Computed values

Task: estimate the r2SCAN result for Au2Tm [I4/mmm].
Answer: unscreened Drude plasma frequency ħω_p 5.18 eV, minimum unscreened ħω_p over polarizations 5.13 eV, lowest plasmon frequency 11.28 eV, solar energy absorption of an opaque layer 47 %, light transmittance τv of a 10 nm layer 23 % and energy width ΔE of the hyperbolic window 0.00 eV